First-principles data

[HSE06+SOC] In₀.₁₈₇₅Al₀.₁₈₇₅Ga₀.₆₂₅N/InₓAl₁₋ₓN (x = 0.375) heterojunction, coherently strained to (0001)-oriented GaN: calculated Eg(In₀.₁₈₇₅Al₀.₁₈₇₅Ga₀.₆₂₅N) = 2.895 eV